crystal; symmetry; experiment; theory; remark; result
TlSe-type TlInS₂; I4/mcm; TlInS2 (C2/c): band gap 2.2 eV (indirect); G0W0 with the Wannier-Mott model (from r2SCAN); with the binding by the Wannier-Mott model; "calculated optical gap by G0W0 and the Bethe-Salpeter equation 1.92 eV; energy of the lowest direct exciton by G0W0 and the Bethe-Salpeter equation 1.92 eV"
Cs2GeCl6; Fm-3m; -; G0W0 with the Bethe-Salpeter equation (from r2SCAN); -; "calculated optical gap by G0W0 and the Bethe-Salpeter equation 3.72 eV; energy of the lowest direct exciton by G0W0 and the Bethe-Salpeter equation 3.72 eV; calculated binding energy of the exciton that the optical gap counts 1.30 eV"
Ag₂BeGeS₄; I4̄; -; G0W0 with the Wannier-Mott model (from r2SCAN); with the binding by the Wannier-Mott model; "calculated optical gap by G0W0 and the Bethe-Salpeter equation 2.72 eV; energy of the lowest direct exciton by G0W0 and the Bethe-Salpeter equation 2.72 eV"
Tl₂Ge₂S₅; C2/c; Tl2Ge2S5 (phase not stated): band gap 2.6 eV; G0W0 with the Bethe-Salpeter equation (from r2SCAN); -; "calculated optical gap by G0W0 and the Bethe-Salpeter equation 3.24 eV; energy of the lowest direct exciton by G0W0 and the Bethe-Salpeter equation 3.27 eV; calculated binding energy of the exciton that the optical gap counts 0.26 eV"